SrMgZnN₂ (space group P3m1) | Meep, on r2SCAN with the gap of HSE06 | wire-grid polarisation extinction ratio for 193 nm light 47.2 dB | wire-grid transmittance T at λ = 193 nm 27 %
stoiberite (Cu₅V₂O₁₀) | Meep, on r2SCAN+U with the gap of HSE06 | wire-grid polarisation extinction ratio for 193 nm light 36.9 dB | wire-grid transmittance T at λ = 193 nm 29 %